Simulation summary

alpha-GeTe (R3m) by r²SCAN+rVV10 (remark: without LO-TO splitting) -> highest-frequency Γ mode without LO–TO splitting 149 cm⁻¹ [expt.: highest zone-centre phonon 123 cm⁻¹ (rhombohedral, A1 mode, Raman)]
Mo2Cr3Fe (R-3m), +3% uniaxial strain along [11-20], other dimensions held by PET-OMat-S (machine-learned potential) (remark: without LO-TO splitting) -> highest-frequency Γ mode without LO–TO splitting 349 cm⁻¹
AgCu2PTe4 (I-42m) by N12 (remark: without LO-TO splitting) -> highest-frequency Γ mode without LO–TO splitting 315 cm⁻¹
orthorhombic NbSbO4 (No. 33) by r²SCANh (remark: without LO-TO splitting) -> highest-frequency Γ mode without LO–TO splitting 920 cm⁻¹
CaFeCoSiGe (P4mm) by MACE-MPA-0 (machine-learned potential) (remark: without LO-TO splitting) -> highest-frequency Γ mode without LO–TO splitting 335 cm⁻¹
tetragonal GdCoSi (No. 129) by DFT-r2SCAN (remark: without LO-TO splitting) -> highest-frequency Γ mode without LO–TO splitting 370 cm⁻¹
monoclinic Lu4PAsBiSb (No. 10), on the lattice of Sc4PAsBiSb by MACE-MPA-0 (machine-learned potential) (remark: without LO-TO splitting) -> highest-frequency Γ mode without LO–TO splitting 299 cm⁻¹
rhombohedral Y6TeO12 (No. 148) by DFT-r2SCAN (remark: without LO-TO splitting) -> highest-frequency Γ mode without LO–TO splitting 702 cm⁻¹